Na3Bi2SbTe6 (#12); r2SCAN+rVV10; bismuth electric field gradient (Vzz): 3.16 ×10²¹ V/m²; (Vxx − Vyy)/Vzz at the Bi site: 0.09; magnitude of the Bi quadrupole coupling constant: 32.2 MHz; frequency of the uppermost Bi NQR line: 5.36 MHz; antimony electric field gradient (Vzz): 1.47 ×10²¹ V/m²; (Vxx − Vyy)/Vzz at the Sb site: 0.20
Ca2ScPt7P3 (#119); r²SCAN (remark: metallic, and in good metals electrons carry most of the heat); PBEsol Wiedemann-Franz electronic thermal conductivity κel at 300 K: 14 W/(m K); bulk/shear modulus ratio: 2.70; longitudinal acoustic velocity: 4.51 km s⁻¹; transverse sound velocity: 2.25 km s⁻¹; Debye velocity: 2.52 km s⁻¹; Debye temperature TD: 292 K; minimum lattice thermal conductivity κ_min: 0.76 W/(m K)
Ba2Sb2O7 (#74), for T = 600 K; r²SCAN; κL: 1.7 W/(m K); lattice thermal conductivity κ_pure of isotopically pure material: 1.7 W/(m K); κL at 100 nm grain size: 1.5 W/(m K); lattice thermal diffusivity: 0.65 mm²/s; CV per unit volume: 2.62 MJ/(m³ K); heat-capacity-weighted mean anharmonic linewidth relative to frequency (%): 5.7
PdTeBr2 (#11); rVV10; volume: 27.0 Å³ per atom
ordered Ga0.5Al0.5As0.5Sb0.5 (#8), Ga-site Ge (site 1 of 3), substituted fraction x = 1/9; TASK; calculated width of the largest electronic gap close to EF: 0.644 eV; calculated electronic gap between occupied and empty levels: 0.000 eV
Sn2Te5 (#12), for T = 300 K; r2SCAN+rVV10; median phonon group velocity (heat-carrying modes, κ_max direction): 1.1 km s⁻¹; median heat-carrier lifetime in the most thermally conductive direction: 7.1 ps
Be (P63/mmc); r²SCAN; unscreened Drude plasma energy: 5.94 eV; unscreened plasma energy (minimum over polarisation directions): 4.95 eV; fraction of incident sunlight absorbed by an opaque specimen: 44 %; luminous transmittance of a 10 nm thick film: 25 %; hyperbolic bandwidth: 0.00 eV; avg. Im ε_inter for λ from 800 to 2500 nm: 17
WCrSi2 (P4mm); r²SCAN (remark: metallic, and in good metals electrons carry most of the heat); bulk/shear modulus ratio: 1.53; longitudinal acoustic velocity: 6.91 km s⁻¹; transverse sound velocity: 4.09 km s⁻¹; Debye velocity: 4.53 km s⁻¹; Debye temperature TD: 576 K; minimum lattice thermal conductivity κ_min: 1.5 W/(m K)